Computed values

Task: estimate the vdW-DF3-opt1 result for As4BaPb4Sr (space group P2/m).
Answer: cell volume 305.8 Å³ and number of formula units Z 1

Q: What does r2SCAN give for Ag3Mn3VSe8 (space group R-3m)?
A: The conventional cell volume (hexagonal axes) is 941.0 Å³ and the number of formula units Z is 3.